Computed values

a learned potential, harmonic, on a structure that the potential relaxed and DFT didn't run on Al₂GeTe (I-42d, No. 122) finished: edge ratio ν_high/ν_low of the lowest-lying vibrational band gap predicted by an ML potential (1 for a gapless spectrum) = 1.3, zero-point vibrational energy (ZPVE) from a machine-learning interatomic potential = 38.5 meV/atom, vibrational entropy at 298 K from a machine-learning potential = 124.4 J/(mol K)
PBEsol+DMFT run on CoMoRu (P6₃/mmc, No. 194) finished: linear specific heat coefficient γ = 5.463 mJ/(mol K²)
r2SCAN, quasi-harmonic to first order, at constant pressure, with the electrons' part, if any run on HfZr7 (Immm) finished: r2SCAN isobaric heat capacity at 300 K = 200.0 J/(mol K)
PBEsol+DMFT run on NiSe₄Y₅ (I4/m, No. 87), +2.4% equibiaxial strain in (001) finished: linear specific heat coefficient γ = 18.12 mJ/(mol K²)